Simulation summary

1. Ga4 In1 N5 (R3̄m, No. 166): r2SCAN unit-cell volume (hexagonal axes) 300.4 Å³, number of formula units Z 3
2. Cr1 F6 K1 Rb1 (F4̄3m, No. 216): LAK unit-cell volume (36 atoms) 556.3 Å³, volume per atom 15.45 Å³
3. Ga2 Ge1 Mg1 N4 (Cmc2₁, No. 36): r2SCAN unit-cell volume (Z = 16) 1478 Å³
4. Ca3 Cl4 Eu1 F4 (P4mm, No. 99): r2SCAN unit-cell volume (12 atoms) 212.2 Å³
5. barium titanate (R3̄, No. 148): SCAN+rVV10 unit-cell volume (hexagonal axes, Z = 6) 427.1 Å³
6. Co1 Mn1 Si1 (Cm, No. 8): PBEsol (remark: not the ground state; doubtful) unit-cell volume 127.2 Å³, number of formula units Z 4
7. Cd1 Cu2 Si1 Te4 (Aem2, No. 39): r2SCAN unit-cell volume (32 atoms) 906.1 Å³
8. Ge3 Os2 (P4̄c2, No. 116): r2SCAN+rVV10 unit-cell volume 307.4 Å³, number of atoms in the cell 20, volume per atom 15.37 Å³
9. Ac1 Al2 Si2 (I4/mmm, No. 139): r2SCAN unit-cell volume (Z = 2) 207.4 Å³, volume per atom 20.74 Å³
10. Cl6 Li1 Mn2 Na1 (R3, No. 146): SevenNet-0 (machine-learned potential) unit-cell volume (hexagonal axes) 678.8 Å³, number of atoms in the cell 30
11. SrAgHf7O16 (P1): r2SCAN unit-cell volume (25 atoms) 313.5 Å³, volume per atom 12.54 Å³
12. Bi2 La1 Y1 (C2/m, No. 12): MACE-MPA-0 (machine-learned potential) unit-cell volume (Z = 2) 275.4 Å³
13. defect pyrochlore CsFe₂F₆ (Pnma, No. 62): r2SCAN+U unit-cell volume (36 atoms) 562.3 Å³
14. lithium disulfide (P6₃/mmc, No. 194): PBEsol unit-cell volume 126.5 Å³, number of atoms in the cell 8, volume per atom 15.81 Å³
15. As1 Na1 Se2 (Cc, No. 9): r2SCAN+rVV10 unit-cell volume (16 atoms) 411.7 Å³
16. As1 Nb1 Si1 (P4/nmm, No. 129): r2SCAN unit-cell volume (6 atoms) 97.21 Å³, volume per atom 16.20 Å³